Sr2FeTaO6 (space group Fm-3m)
functional: r2SCAN+U
remark: has imaginary modes
most negative vibrational frequency of the lattice: -121 cm-1
upper limit of the phonon spectrum: 865 cm-1

NbRh (space group P4/mmm)
functional: r2SCAN meta-GGA
remark: has imaginary modes
most negative vibrational frequency of the lattice: -45 cm-1
upper limit of the phonon spectrum: 254 cm-1

orthorhombic AsO5V (space group Pnma, No. 62)
functional: r2SCAN meta-GGA
remark: has imaginary modes
most negative vibrational frequency of the lattice: -40 cm-1
upper limit of the phonon spectrum: 1091 cm-1

BaAgBSe3 (space group C2/m)
functional: r2SCAN+rVV10
remark: has imaginary modes
most negative vibrational frequency of the lattice: -12 cm-1
upper limit of the phonon spectrum: 765 cm-1
frequency of the highest longitudinal optical (LO) mode at the Γ point: 765 cm-1

BiFe(AsO4)2 (space group I-4m2)
functional: r2SCAN+U
remark: has imaginary modes
most negative vibrational frequency of the lattice: -52 cm-1
upper limit of the phonon spectrum: 932 cm-1
frequency of the highest longitudinal optical (LO) mode at the Γ point: 927 cm-1

Ca2CuFeO3Se (space group P4/nmm)
functional: r2SCAN meta-GGA
remark: has imaginary modes
most negative vibrational frequency of the lattice: -106 cm-1
upper limit of the phonon spectrum: 744 cm-1
frequency of the highest longitudinal optical (LO) mode at the Γ point: 743 cm-1

monoclinic F5KLiRh (space group C2/c, No. 15)
functional: r2SCAN meta-GGA
remark: has imaginary modes
most negative vibrational frequency of the lattice: -49 cm-1
upper limit of the phonon spectrum: 622 cm-1
frequency of the highest longitudinal optical (LO) mode at the Γ point: 622 cm-1

alpha-F4PbSn (space group P4/nmm, No. 129)
functional: r2SCAN+rVV10
remark: has imaginary modes
most negative vibrational frequency of the lattice: -42 cm-1
upper limit of the phonon spectrum: 462 cm-1
frequency of the highest longitudinal optical (LO) mode at the Γ point: 446 cm-1

orthorhombic BiCaNO5 (space group Imm2, No. 44)
functional: r2SCAN+rVV10
remark: has imaginary modes
most negative vibrational frequency of the lattice: -197 cm-1
upper limit of the phonon spectrum: 1528 cm-1
frequency of the highest longitudinal optical (LO) mode at the Γ point: 1507 cm-1

rhombohedral Ag3HfSe8Y3 (space group R-3m, No. 166)
functional: r2SCAN+rVV10
remark: has imaginary modes
most negative vibrational frequency of the lattice: -19 cm-1
upper limit of the phonon spectrum: 227 cm-1
frequency of the highest longitudinal optical (LO) mode at the Γ point: 226 cm-1

rhombohedral Br6InSn2Tl (space group R3, No. 146)
functional: r2SCAN+rVV10
remark: has imaginary modes
most negative vibrational frequency of the lattice: -7 cm-1
upper limit of the phonon spectrum: 180 cm-1

Sr3Fe2MoO9 (space group P-3m1)
functional: r2SCAN+U
remark: has imaginary modes
most negative vibrational frequency of the lattice: -110 cm-1
upper limit of the phonon spectrum: 829 cm-1

orthorhombic Ba2GaMnSe5 (space group Cmc2_1, No. 36)
functional: r2SCAN+rVV10
remark: has imaginary modes
most negative vibrational frequency of the lattice: -72 cm-1

cubic B6Ba8N12Sr (space group Pm-3m, No. 221)
functional: r2SCAN meta-GGA
remark: has imaginary modes
most negative vibrational frequency of the lattice: -14 cm-1
upper limit of the phonon spectrum: 1746 cm-1
frequency of the highest longitudinal optical (LO) mode at the Γ point: 1726 cm-1

monoclinic H5O8P2Rb (space group C2/c, No. 15)
functional: r2SCAN meta-GGA
remark: has imaginary modes
most negative vibrational frequency of the lattice: -415 cm-1
upper limit of the phonon spectrum: 3105 cm-1

monoclinic CaGaO5Ta (space group C2/c, No. 15)
functional: r2SCAN meta-GGA
remark: has imaginary modes
most negative vibrational frequency of the lattice: -30 cm-1
upper limit of the phonon spectrum: 912 cm-1